Computed values

beta-Cu2P2O7; HSE06; calculated E_gap 4.24 eV
CrTiSi3C5 (space group P3m1), (0001) biaxial strain, ε_∥ = +1%, ε_⊥ = 0; HSE06; calculated E_gap 0.87 eV
Na2CuAsS4 (space group I-42m); HSE06; calculated E_gap 2.08 eV
copper manganese chromium selenide (Cu2MnCr3Se8) (space group R-3m); HSE06; calculated E_gap 0.00 eV
Sr16Bi7PdSc7HfO48 (space group P-1); r2SCANh; calculated E_gap 2.44 eV
Ir-In compound Ir7In (space group Fm-3m), with the lattice vectors of Pt7In; HSE06; calculated E_gap 0.00 eV
ErYNCl3 (space group C2/m); HSE06 (remark: 4f levels left out); calculated E_gap 3.14 eV
Sc2O2Te (space group P6_3/mmc); HSE06; calculated E_gap 0.55 eV
Sc4AsS3(1 0 0) surface (space group I4/mmm), film thickness 10.4 Å; HSE06; calculated E_gap 0.00 eV
In2Al4P3Bi3 (space group P3m1), with the lattice vectors of In2Al4P3Sb3; PBEsol; calculated E_gap 0.00 eV
cesium magnesium manganese bromide (CsMgMnBr5) (space group C2/c); HSE06; calculated E_gap 4.80 eV
Ag-Ta-Pt compound AgTaPt2 (space group Pmm2); MS2; calculated E_gap 0.00 eV